Simulation summary

| formula | symmetry | functional | result |
|---|---|---|---|
| monoclinic Ta2CrMn2V | C2/m | DFT (PBEsol) | unit cell volume (12 atoms) 160.5 Å³ |
| rhombohedral MgZnTi2O6 | R3 | HSE06 hybrid DFT | cell volume (hexagonal axes) 307.5 Å³; number of formula units Z 3 |
| orthorhombic TiSi2C3 | Pmm2 | DFT (PBEsol) | volume of the conventional unit cell (Z = 2) 134.2 Å³ |
| orthorhombic Li2AcBSe2S2 | Fmm2 | DFT (PBEsol) | unit cell volume (Z = 4) 628.9 Å³; volume per atom 19.65 Å³ |
| TlBaCrCl6 | P-31c | r²SCAN+U+rVV10 | volume of the conventional unit cell (18 atoms) 534.4 Å³ |
| B2 FeRh | Pm-3m | SevenNet-0 (machine-learned potential) | unit cell volume (2 atoms) 27.37 Å³ |
| ScInN2 | R-3m | DFT (PBE) | unit cell volume (hexagonal axes) 147.3 Å³; number of formula units Z 3; volume per atom 12.28 Å³ |
| hexagonal LaBr3 | P63/m | LAK | cell volume (8 atoms) 262.2 Å³ |
| orthorhombic InGaP2 | Pmn2_1 | DFT (PBEsol) | unit-cell volume 180.9 Å³; number of formula units Z 2; volume per atom 22.61 Å³ |
| orthorhombic AlB3N3P | Imm2 | r²SCAN+D3(BJ) | conventional cell volume (16 atoms) 237.0 Å³ |
| Ca2PbMoO6 | R3 | r2SCAN meta-GGA | cell volume (hexagonal axes, 30 atoms) 419.1 Å³; volume per atom 13.97 Å³ |
| monoclinic ordered CdSnAs0.5PSb0.5 | C2 | SG4 | unit-cell volume (16 atoms) 444.1 Å³ |